Simulation summary

DFT-r2SCAN gives Nb2 Ta4 W3 in P-3m1 a shear modulus of 63.6 GPa, a Young's modulus E of 175 GPa, a Poisson coefficient of 0.37, a calculated density of 15.7 g cm⁻³, a hydrostatic bulk modulus of 230 GPa and a universal anisotropy index A^U of 0.26.

r2SCAN + spin-orbit coupling gives Fe7Al4Ge6 in Im-3m a net spin magnetization of 0.49 T.

r2SCAN+SOC gives Ce1 Fe2 In3 in P6/mmm (remark: doubtful) a net spin moment of 0.01 μB per atom.

DFT-r2SCAN predicts that Co1 Ga3 Ni12 in P4/mmm has a density of states at the Fermi energy of 0.57 per eV per atom.

DFT (LDA) predicts that SrYAl2Ga2 in Imm2 has a volume of 20.0 Å3/atom.

r2SCAN+rVV10 predicts that Cd2 Mg3 Te5 in R3m has a formation energy per atom of -0.82 eV atom⁻¹.

r2SCAN+rVV10 gives bilayer PbO a separation work of 0.342 J/m^2, an interlayer sliding stiffness of 43.1 GPa/nm and an interlayer gap measured between outermost atom centers of 2.70 angstrom.

PET-MAD-S 1.6 (machine-learned potential) predicts that As1 Br3 Sr3 in Pm-3m has an incompressibility of 31 GPa.

r2SCAN+rVV10 with HSE06 band edges predicts that the SiC(110) (F-43m)/cubic GaN(110) heterojunction has a valence band lineup (SiC measured from GaN) of 0.63 eV. Experiment gives the interface of SiC with GaN a valence band offset of 1.02 eV (in size, on 6H-SiC, type-II).

DFT-r2SCAN gives Bi2 In8 Sn3 in C2/m a formation energy per atom of 0.07 eV atom⁻¹.

DFT-r2SCAN gives Cs2 F5 Zn1 in P4/mmm a formation energy per atom of -2.52 eV atom⁻¹.

DFT-r2SCAN predicts that SrZrF6 (strontium hexafluorozirconate) in Fm-3m has a shear modulus of 18.8 GPa, a Young's modulus E of 50.2 GPa, a Poisson coefficient of 0.34, a calculated density of 2.79 g cm⁻³, a hydrostatic bulk modulus of 51.4 GPa and a universal anisotropy index A^U of 12.

PBEsol+DMFT gives Fe1 Mn1 Ni2 in P4/mmm a largest persistent d-electron local moment in the paramagnet of 2.756 Bohr magnetons and a maximum equal-time d-shell moment of 3.156 Bohr magnetons.

r2SCAN+U gives CrCl2 (chromium dichloride) in Pnnm a net spin moment of 0.00 μB per atom.

DFT-r2SCAN predicts that Cr1 In5 Mg1 in P4/mmm has a plasma energy ħω_p of 5.34 eV, a r.m.s. Fermi speed of 8.03 ×10⁵ m/s, a ρ·λ of 14.9 ×10⁻¹⁶ Ω m², an ω_p,min of 5.19 eV, a largest principal value of ω_p of 5.61 eV and an electrical resistivity times electron mean free path (ρ·λ) for transport along the best axis of 13.5 ×10⁻¹⁶ Ω m².

r2SCAN+U gives Al1 Mn1 O8 W2 in Pc a size of the spin moment per manganese atom with spin-orbit interaction included of 4.05 Bohr magnetons.

DFT-r2SCAN gives BaY2F8 in P4/mmm a DOS effective mass m_d* of the conduction band of 0.78 m₀, a N_C (300 K) of 1.7e+19 per cm³, a splitting between the lowest and second-lowest conduction bands of 0.25 eV, a hole eff. mass of 3.2 m₀, a density-of-states mass m_d* for holes of 5.2 m₀ and a VB effective density of states at 300 K of 3e+20 per cm³.

r2SCAN + spin-orbit coupling gives valence-band holes in In1 Mo3 Te3 in P6_3/m (remark: The undoped crystal's own electrons and holes change the coefficient by 10 μV/K or more up to 10²⁰ per cm³ at 300 K, up to 10²⁰ at 600 K and up to 10²⁰ at 900 K, and the second set's often at heavier doping and lower temperature too. Those values, of which some even have their sign reversed, hang on the overlap, and on giving electrons and holes the same relaxation time. r2SCAN can close a real gap) a thermopower S with 1e+18 carriers/cm³ at 600 K of 2 uV/K, a thermopower S with 1e+19 carriers/cm³ at 600 K of 2 uV/K, a thermopower S with 1e+20 carriers/cm³ at 600 K of -1 uV/K and a thermopower S with 1e+21 carriers/cm³ at 600 K of -20 uV/K.

DFT (LDA) gives the (110) surface of Ti3AlO in Cmcm (11.6 Å film) an electron work function of 3.68 eV.

DFT-r2SCAN predicts that Fe1 Ga1 O4 in I4_1md ((001) in-plane biaxial strain of -0.8%) has a net spin moment of 0.00 μB per atom.

r2SCAN+rVV10 gives 121Sb Mössbauer spectroscopy of Ca1 La1 Sb4 Y2 in P2/m a mean isomer shift δ with respect to InSb of 1.00 mm/s.

HISS predicts that Co2 Mg1 Ta1 in P4/mmm (+1.6% equibiaxial strain in (001), other strain components zero) has a density of states within about 0.2 eV of the Fermi energy of 0.377 states/eV per atom, a spin polarization ratio near the Fermi energy of -16.72 % and a maximum spin magnetic moment on a single atom of 1.750 Bohr magnetons.

r2SCAN+rVV10 predicts that Ir1 Rh1 Si2 Sr2 in P-4m2 has a density of states at the Fermi energy of 0.43 per eV per atom.

DFT-r2SCAN gives Ni2 Rh3 Sr1 in P6/mmm a volume-normalized absorption cross section of a small nanosphere in water (400–700 nm) of 13 μm²/μm³ and a volume-normalized absorption cross section of a small nanosphere in water (700–1350 nm) of 3.1 μm²/μm³.

r2SCAN + spin-orbit coupling predicts that mobile electrons in C6H12Cl2GeSe2 in Cmc2_1 has a thermopower S with 1e+18 carriers/cm³ at 900 K of -737 uV/K, a thermopower S with 1e+19 carriers/cm³ at 900 K of -538 uV/K, a thermopower S with 1e+20 carriers/cm³ at 900 K of -340 uV/K and a thermopower S with 1e+21 carriers/cm³ at 900 K of -147 uV/K.

r2SCAN+rVV10 gives PbF2(111) on rhombohedral Al2O3(0001) an interface separation energy of 1.46 J/m^2, a closest atomic contact across the interface of 1.79 angstrom and an interface dipole barrier of -0.204 eV.

DFT-HSE06 gives Mg on Cu's site in KCuZrSe3 in Cmcm a (0/+1) defect level above the top of the valence band of 1.01 eV and a (0/+1) defect level below the bottom of the conduction band of 0.00 eV.

DFT-r2SCAN predicts that YZr2Ir2In3 in Amm2 has a real part of the dielectric function at 633 nm of 0.70 and an ε_2 at 633 nm of 22.

DFT-r2SCAN gives Al1 Au1 Ho1 Li1 in F-43m a volume of 18.1 Å3/atom.

r2SCAN+D4 gives Li6AlTa24Se49 in Cm (remark: the magnetic order is undecided) a net spin moment of 0.01 μB per atom.

DFT-HSE06 gives Ba1 Cr2 O8 Tl2 in R-3m a computed band-gap energy of 3.55 eV.

r2SCAN+U predicts that MnCO3 in P2/c (at 300 K) has an intragrain lattice thermal conductivity along a for a grain size of 100 nm of 3.5 W m⁻¹ K⁻¹, an intragrain lattice thermal conductivity along b for a grain size of 100 nm of 3.2 W m⁻¹ K⁻¹ and an intragrain lattice thermal conductivity along c for a grain size of 100 nm of 3.2 W m⁻¹ K⁻¹.